Ba-Rh-Ir-Sn compound Ba₂Rh₃IrSn₄ (space group P-4m2) by DFT-r2SCAN -> plasma energy ħω_p 3.37 eV, square root of the mean-square Fermi velocity 4.12 ×10⁵ m/s, ρλ 19.2 ×10⁻¹⁶ Ω m², min. plasma freq. 1.69 eV, largest principal value of ωp 3.95 eV, product of resistivity and electron mean free path along the most favourable axis 13.9 ×10⁻¹⁶ Ω m²
rhodium platinum germanide RhPt₂Ge₄ (space group C2/m), (010) face, slab thickness = 5.0 Å by DFT-r2SCAN -> mean nearest-neighbour (NN) spacing 2.430 angstrom, film thickness t from the outermost nuclear positions 3.349 angstrom, shortest interatomic distance 2.410 angstrom
orthorhombic AgCuS(100) with a fluorite-type PrH₂(111) overlayer by r2SCAN+rVV10 -> shortest interatomic distance across the interface 1.72 angstrom, interface dipole (ID) -1.93 eV
manganese scandium oxide MnSc₂O₄ (space group Fd-3m) by r2SCAN+U, with HSE06's ε∞ -> highest Γ-point phonon frequency including LO–TO splitting 684 1/cm
mercury zinc sulfide HgZnS₂ (space group Cm) by DFT-r2SCAN -> elastic stiffness C44 29.2 GPa, elastic stiffness C55 24.2 GPa, elastic stiffness C66 16.8 GPa, elastic stiffness C15 2.3 GPa, elastic stiffness C25 7.1 GPa, elastic stiffness C35 -10.8 GPa
Mo-Mn compound Mo₃Mn (space group Pm-3n) by DFT-r2SCAN (remark: metallic, and in good metals electrons carry most of the heat) -> Pugh's ductility index (B/G) 2.03, P-wave velocity VP 6.25 km s⁻¹, transverse elastic wave velocity vt 3.41 km s⁻¹, average sound velocity 3.80 km s⁻¹, ΘD 459 K, minimum lattice thermal conductivity κ_min 1.2 W/(m K)
Sc-Ru-Ir compound Sc₄RuIr (space group P4/mmm), 193Ir Mössbauer spectroscopy by DFT-r2SCAN -> Ir Mössbauer isomer shift with respect to iridium metal 1.80 mm/s
Cd(0001) in contact with wolframite-type ZnWO₄(010) by r2SCAN+rVV10 -> interface spacing 2.66 angstrom